Simulation summary

Crystal & Space group & Functional & Result \\
\hline
Ge10SiC & Cm & GFN1-xTB (tight binding) & volume of the conventional unit cell 528.9 Å³; number of atoms in the cell 24; volume per atom 22.04 Å³ \\
CrAl$_8$ & I4/mmm, No. 139 & r²SCAN & unit cell volume 281.2 Å³; number of atoms in the cell 18 \\
PtAuB$_2$ & F222, No. 22 & r²SCAN & unit cell volume (Z = 4) 225.7 Å³ \\
Li$_2$HOCl & P4mm, No. 99 & optB88-vdW & cell volume V 57.72 Å³; number of atoms in the cell 5 \\
MgAg$_2$SnSe$_4$ & I-4, No. 82 & r²SCAN & conventional cell volume 438.5 Å³; number of formula units Z 2 \\
AgCuRu & P3m1, No. 156 & PBEsol & cell volume 41.51 Å³; number of formula units Z 1; volume per atom 13.84 Å³ \\
Mn5Si3-type Zr5Si3 & P63/mcm & r2SCAN0 & cell volume V 305.3 Å³; number of formula units Z 2 \\
zinc sulphide & P6$_3$/mmc, No. 194 & PBE & cell volume V 67.19 Å³; number of formula units Z 2 \\
bromine & Cmce, No. 64 & rev-vdW-DF2 & unit cell volume 246.0 Å³; number of atoms in the cell 8; volume per atom 30.76 Å³ \\
Rb$_2$Be$_8$AsP$_5$ & P2/m, No. 10 & r²SCAN & unit-cell volume 265.0 Å³; number of formula units Z 1 \\
In3Al3N4Sb2 & P3m1 & LDA & volume of the unit cell 208.9 Å³; number of atoms in the cell 12 \\
TiCoOsGa & F-43m, No. 216 & r²SCAN & unit cell volume (Z = 4) 211.2 Å³; volume per atom 13.20 Å³ \\
silver thioarsenate & Pmn2$_1$, No. 31 & r2SCAN+rVV10 & unit cell volume (Z = 2) 348.6 Å³ \\
Hf3Ni4Zn2 & C2/m & r²SCAN & unit cell volume (Z = 2) 266.4 Å³; volume per atom 14.80 Å³ \\
InGa2AlO6 & R3 & MACE-MPA-0+D3(BJ) (machine-learned potential) & cell volume V (hexagonal axes) 306.4 Å³; number of atoms in the cell 30 \\
Mg$_4$MoN$_4$ & P-43m, No. 215 & PET-OMat-S (machine-learned potential) & cell volume (9 atoms) 115.5 Å³ \\